Computed values

r²SCAN run on RuSbO₄ (No. 109) finished: energy above hull = 0.0 meV/atom, cohesive energy = 4.72 eV/atom, density = 7.04 g/cm³, formation energy with spin-orbit coupling = -1.348 eV/atom
r2SCAN+rVV10 run on C₉H₄Ag₂N₂O₃ (No. 15) finished: energy above hull = 589 meV/atom, cohesive energy = 5.03 eV/atom, density = 2.66 g/cm³
GGA-PBEsol run on Cu2CdTiS2Se2 (Fmm2) finished: lowest optical phonon at the zone centre (negative if imaginary) = 49.42 cm⁻¹
r²SCAN run on Ga(SH)S (No. 33) finished: mean electron mass = 0.63 m_e
r²SCAN run on CaNi₂Cu₃ (No. 191) finished: permittivity at 633 nm (ε1) = -5.0, permittivity at 633 nm (ε2) = 16
r2SCAN+rVV10 run on 1L Sb₂Te₃ in contact with Cu (110) (remark: the sheet didn't stay whole) finished: unrelaxed work of separation = 1.307 J/m², spacing = 2.095 Å, work function of the contact = 4.460 eV, change of vacuum level on adding the sheet = -0.175 eV
r²SCAN run on TaRuIrAl (No. 47) finished: density = 14.02 g/cm³, mean distance to the nearest neighbour = 2.676 Å, lattice constant a = 3.373 Å, lattice constant b = 4.154 Å, lattice constant c = 4.238 Å, mean distance from the Al site to its 12 nearest neighbours = 2.784 Å
r²SCAN run on LaY₃ (No. 63) finished: shear modulus = 22.6 GPa, Young's modulus = 55.6 GPa, Poisson ratio = 0.23, density = 4.82 g/cm³, hydrostatic bulk modulus = 34.7 GPa, universal anisotropy index = 0.13
r2SCAN+rVV10 run on CdSnGeSb₂ (No. 74) finished: density = 5.67 g/cm³, energy above competing phases = 78 meV/atom, cohesive energy = 2.85 eV/atom, states at Fermi level = 0.15 per eV per atom
r2SCAN with HSE06 band edges run on barium hexafluorostannate (No. 148), native tin interstitial, Δμ at the growth limit of lowest defect ΔHf (remark: further charges may be stable) finished: formation energy with Fermi level at valence band top (charge +3) = -9.29 eV, formation energy with Fermi level at valence band top (charge +2) = -6.62 eV, formation energy with Fermi level at valence band top (charge 0) = 3.78 eV
GGA-PBEsol run on FePd₂Zn, (110) thin film, film thickness ~8 Å finished: work function = 4.72 eV
HISS run on Cr₇Ge (No. 200), biaxial ε∥ = -1%, (111) plane finished: volume = 11.2 Å³/atom
HSE run on InGaZnO4 (P2/m), Sn on Ga's site next to a vacancy of Zn, an ordered alloy (remark: the host may rearrange around Sn_Ga–v_Zn(+2); a lower state of Sn_Ga–v_Zn(+2) may be missing) finished: net spin moment (charge +2) = 1 μB
r²SCAN run on V4GeAsN2 (P-6m2) finished: field gradient Vzz (Ge) = -19.7 ×10²¹ V/m², field gradient's asymmetry (Ge) = 0.00, quadrupole coupling size (Ge) = 93.2 MHz, highest NQR line (Ge) = 15.5 MHz, field gradient Vzz (As) = -11.9 ×10²¹ V/m², field gradient's asymmetry (As) = 0.00
HSE06+SOC run on BeCdSn2As4 (I-42m) finished: undoped conductivity over relaxation time (300 K) = 1e-05 ×10¹⁸ per Ω m s, undoped conductivity over relaxation time (600 K) = 0.012 ×10¹⁸ per Ω m s, undoped conductivity over relaxation time (900 K) = 0.18 ×10¹⁸ per Ω m s
r2SCAN+rVV10 run on decane (No. 2) finished: electron density of states mass = 3.5 m_e, effective density of conduction states at 300 K = 1.6e+20 per cm³, distance to the next conduction band = 0.15 eV, hole mass = 4.2 m_e, hole density of states mass = 10 m_e, effective density of valence states at 300 K = 8.2e+20 per cm³
HSE run on NaTb(SO₄)₂·H₂O (No. 152), (112̄0) surface plane, terminated by 2 O (out of 3 O) over O₂H₂ and NaS₂O₄, from the bulk band edges (remark: 4f levels left out) finished: surface electron affinity = 0.98 eV
r²SCAN run on MgMn6As4 (P-6m2) finished: states at the Fermi level = 0.50 per eV per atom
r²SCAN run on KSr(CO₃)₂ (No. 15) finished: net moment = 0.10 μB/atom
r²SCAN run on FeSeS (Pmn21) finished: mean on site force constant (Fe) = 263 N/m, mean on site force constant (Se) = 216 N/m, mean on site force constant (S) = 206 N/m
GGA-PBEsol run on Ti₄CN₂O (No. 10) finished: calculated band gap = 0.00 eV
PET-MAD-S 1.6+D3(BJ) (machine-learned potential) run on CdHg₂ZnTe₄ (No. 115) (remark: without LO-TO splitting) finished: top optical phonon = 177 cm-1
optB88-vdW run on K₄OBrI (No. 107) finished: volume = 32.5 Å³/atom
r²SCAN run on Ti3MoSi4 (Pm), -4.5% biaxial strain in the (001) plane finished: density of states within about 0.2 eV of the Fermi level = 0.544 states/eV per atom, energy relative to the unstrained cell = 60.47 meV/atom, mean in-plane stress, positive in tension = -14.37 GPa
r²SCAN run on Ag₃ScF₆ (No. 182) finished: percent change of axes for 1 percent of volume (a) = 0.71, percent change of axes for 1 percent of volume (c) = -0.42
r2SCAN+SOC run on Cu₃VTe₃S (No. 160), holes (remark: The undoped crystal's own electrons and holes change the coefficient by 10 μV/K or more up to 10¹⁸ per cm³ at 600 K and up to 10¹⁹ at 900 K, and the second set's often at heavier doping and lower temperature too. Those values hang on the gap, and on giving electrons and holes the same relaxation time. r2SCAN usually makes a gap too narrow. HSE06 gives these bands a gap of 0.99 eV) finished: Seebeck coefficient at 900 K (doping 1e+18 per cm³) = 258 μV/K, Seebeck coefficient at 900 K (doping 1e+19 per cm³) = 292 μV/K, Seebeck coefficient at 900 K (doping 1e+20 per cm³) = 207 μV/K, Seebeck coefficient at 900 K (doping 1e+21 per cm³) = 113 μV/K
r²SCAN run on TiSnSb (No. 70) finished: wavelength (dip in reflectance) = 470 nm, reflectance (dip in reflectance) = 51 %
HSEsol run on MgSnP₂ (No. 122) finished: static permittivity = 10.2
r2SCAN+rVV10 with HSE06 band edges run on GdTaO₄ (010)/Mg₂V₂O₇ (001) junction (remark: 4f levels left out) finished: valence offset (film less substrate) = -0.0547 eV, conduction offset (film less substrate) = 1.33 eV
r2SCAN+rVV10 run on amorphous zirconium lanthanum hafnium oxide (La/(Zr+La+Hf) = 0.3, Hf/(Zr+La+Hf) = 0.2) (remark: a learned potential made the glass) finished: density = 6.52 g/cm³
r²SCAN run on La₄Sn₂Si (No. 12) finished: magnetisation = 0.075 T, spin polarisation at Fermi level = 33 %
r²SCAN run on PdIn₂F₅ (No. 123) finished: volume = 18.7 Å³/atom